Computed values

a dielectric-dependent hybrid + SOC gives PbSnO3/K0.5Ag0.5NbO3 on K0.5Ag0.5NbO3(001) (remark: this method failed a lab check: barrier for electrons) a conduction-band edge of K0.5Ag0.5NbO3 above that of PbSnO3 of -0.685 eV.
PBEsol gives La2C2N4ClF (Pm) a lowest zone-center optical phonon frequency (negative if imaginary) of 80.77 cm^-1, an average high-frequency dielectric constant of 4.548 and a directionally averaged long-wavelength refractive index of 2.132.
r2SCAN gives dihafnium nitride (Pnnm) a mass per unit volume of 13.41 g/cm^3, an E_hull (compound itself excluded from the hull) of 5 meV atom⁻¹, a cohesive energy E_c of 7.19 eV/atom and a DOS(E_F) of 0.38 per eV per atom.
r2SCAN+U+rVV10 shifted to the HSE06 gap gives TlMnCl4 (Cccm) a zero-frequency electronic refractive index of 1.81, an ion-clamped dielectric constant of 3.26, a n at 589 nm of 1.76, a birefringence in the long-wavelength limit of 0.142, a refractive-index anisotropy at 589 nm of 0.158 and a direct absorption edge (α = 1 μm⁻¹) of 1.77 eV.
r2SCAN+rVV10 gives BN (P63mc) (remark: no self-trapped carrier was found) a self-trapped hole (STH) binding energy of 0.00 eV.
r2SCAN+rVV10 gives KCuPuSeS2 (P2_1/m) a Bader partial charge averaged over K sites of 0.82 e, a Bader partial charge averaged over Cu sites of 0.40 e, a Bader partial charge averaged over Pu sites of 1.89 e, a Bader partial charge averaged over Se sites of -0.84 e and a Bader partial charge averaged over S sites of -1.13 e.
r2SCAN + SOC predicts that n-type conduction in potassium hexanitroruthenate(II) (R-3) (remark: The electrons are so heavy that they may hop rather than move in bands, which the calculation assumes) has a 900 K Seebeck coefficient when doped to 1e+18 carriers per cubic centimeter of -830 μV K⁻¹, a 900 K Seebeck coefficient when doped to 1e+19 carriers per cubic centimeter of -632 μV K⁻¹, a 900 K Seebeck coefficient when doped to 1e+20 carriers per cubic centimeter of -433 μV K⁻¹ and a 900 K Seebeck coefficient when doped to 1e+21 carriers per cubic centimeter of -231 μV K⁻¹.
HSE06 gives Eu2CuGe4O12 (P-1) a calculated band-gap energy of 3.10 eV.